Au4LaMg2Zn in R-3m was studied in DFT-r2SCAN, where its L* (CIELAB colour) equals 84, its CIELAB a* (+ red, − green) equals 3, its b* equals -3 and its CIELAB chroma C* equals 5.

Within DFT-r2SCAN, a (1 1 0)-oriented surface of Bi2O9Se3 in Pnma is found to have a surface energy per unit area of 0.31 J/m².

Within DFT-r2SCAN, a (0 1 0)-oriented surface of B3Nb2 in Cmcm (top layer Nb, then B) is found to have a perpendicular relaxation of the outermost niobium atoms away from the slab's central plane of -0.05 Å.

Substitutional Sb on the Ge site in As2GeMg in I-42d was studied in r2SCAN with HSE06 band edges, where its unpaired electron number in the q = +1 state equals 0.00 and its unpaired electron number in the q = 0 state equals 1.

Within r2SCAN+rVV10, FH in Cmcm is found to have a volume per atom of 8.3 Å3/atom.

Ag6In in R-3 was studied in DFT-r2SCAN, where its unscreened Drude plasma frequency ħω_p equals 7.94 eV, its smallest eigenvalue of the unscreened plasma frequency tensor equals 7.78 eV, its plasmonic quality factor −ε1/ε2 at 633 nm equals 3.8, its solar energy absorption of an opaque layer equals 15 %, its light transmittance τv of a 10 nm layer equals 47 % and its spectral extent of optical hyperbolicity equals 0.00 eV.

Within SG4, Nb5W in C2/m is found to have a volume per atom of 17.1 Å3/atom.

Within r2SCAN with HSE06 band edges, substitutional Al on the Mg site in MgSiSr in Pnma (in the growth limit that most favours this defect) is found to have a ΔEf(q = +1) with the Fermi energy at the VBM of 0.16 eV and a ΔEf(q = 0) with the Fermi energy at the VBM of 0.50 eV.